1. hexagonal BaCuP (P63/mmc, no. 194): HSE06 with spin–orbit coupling undoped Seebeck coefficient at 600 K 13 uV/K, undoped Seebeck coefficient at 900 K 12 uV/K
2. copper(II) aluminate spinel: r2SCAN+D3 (remark: in its own antiferromagnetic order) magnetic moment per atom 0.0 μ_B/atom
3. monoclinic Y2Mo3Si4 (001) (P21/c, no. 14), outermost layer Mo, subsurface Y and, on the other side, outermost layer Y, subsurface 2 Si: r2SCAN meta-GGA average surface energy 2.19 J m-2, isotropic part of the mean tensile surface stress 2.2 N/m
4. tetragonal VW4Ge3 (I4/mcm, no. 140): r2SCAN meta-GGA density of states within about 0.4 eV of the Fermi energy 0.496 states/eV per atom